{"compound": "Be₅Sb₂Te₄", "space_group": "C222₁, #20", "method": "r2SCAN+rVV10", "unit cell volume (44 atoms) [Å³]": 1053}
{"compound": "AuHg₄", "space_group": "I4/mmm, #139", "method": "DFT (PBEsol)", "unit cell volume [Å³]": 212.9, "number of atoms in the cell": 10}
{"compound": "LaTeF", "space_group": "P4/nmm, #129", "method": "r2SCAN meta-GGA", "unit cell volume [Å³]": 142.2, "number of atoms in the cell": 6, "volume per atom [Å³]": 23.70}
{"compound": "cubic BAs", "space_group": "F4̄3m, #216", "method": "DFT (PBE)", "unit cell volume (Z = 4) [Å³]": 111.5}